[DFT (r2SCAN)] CuSO4 (space group Pnma): cell volume (Z = 4) = 272.4 Å³, volume per atom = 11.35 Å³
[r2SCAN+U] Mg3Cr2Si3O12 (space group Ia-3d): cell volume = 1565 Å³, number of atoms in the cell = 160, volume per atom = 9.780 Å³
[r2SCAN+D4] HfZrPt2GeSi (space group P21/m): cell volume = 197.5 Å³, number of formula units Z = 2
[DFT (r2SCAN)] Ag3Au5 (space group Amm2): cell volume = 279.3 Å³, number of formula units Z = 2, volume per atom = 17.46 Å³
[r2SCAN+rVV10] RaBrCl (space group Pnma): cell volume = 397.6 Å³, number of atoms in the cell = 12
[r2SCAN-L] Sc3Ga2N5 (space group C2/m): cell volume = 213.8 Å³, number of formula units Z = 2
[r2SCAN+rVV10] Pb2MgZnTe4 (space group P3m1): cell volume = 266.6 Å³, number of atoms in the cell = 8
[DFT (PBE)] HgZnSeS (space group R3m): cell volume (hexagonal axes) = 301.9 Å³, number of formula units Z = 3
[DFT (PBE)] Pb2S5O6(SO4) (space group P1): cell volume = 347.4 Å³, number of formula units Z = 1
[r2SCAN+rVV10] Ta2Mo2O11 (space group R-3m): cell volume (hexagonal axes) = 686.2 Å³, number of formula units Z = 3
[DFT (r2SCAN)] NbMnFe2Co4 (space group I4/mmm): cell volume (16 atoms) = 198.1 Å³
[revPBE+D3] sulvanite Cu3VS4 (space group P-43m): cell volume = 144.6 Å³, number of atoms in the cell = 8
[DFT (PBEsol)] KVO3 (space group Pbcm): cell volume (Z = 4) = 312.2 Å³
[DFT (r2SCAN)] FeAl2Ge (space group I4mm): cell volume = 267.2 Å³, number of formula units Z = 4
[r2SCAN+D3(BJ)] Al2O3 (space group P63/mmc): cell volume = 89.55 Å³, number of formula units Z = 2
[MACE-MPA-0 (machine-learned potential)] Fe8Co7Ni (space group P4/mmm): cell volume = 186.8 Å³, number of formula units Z = 1
[DFT (PBEsol)] TiV2CN2 (space group P-3m1): cell volume (6 atoms) = 52.93 Å³
[DFT (LDA)] Al2SeS (space group R3m): cell volume (hexagonal axes, 12 atoms) = 268.0 Å³
[DFT (PBE)] W2Al3 (space group I4/mmm): cell volume (Z = 2) = 155.9 Å³
[DFT (r2SCAN)] Fe2Co4GaSi (space group I41/amd): cell volume (32 atoms) = 357.1 Å³
[Stillinger-Weber (force field)] Cd2Zn5S5Te2 (space group R3m): cell volume (hexagonal axes, 42 atoms) = 995.8 Å³, volume per atom = 23.71 Å³
[DFT (r2SCAN)] ScCrC2 (space group P63/mmc): cell volume (8 atoms) = 83.20 Å³
[r2SCAN+rVV10] Cs2Sc6S9 (space group P-31m): cell volume (34 atoms) = 813.6 Å³, volume per atom = 23.93 Å³
[DFT (PBEsol)] SrPdP (space group P63/mmc): cell volume = 128.6 Å³, number of atoms in the cell = 6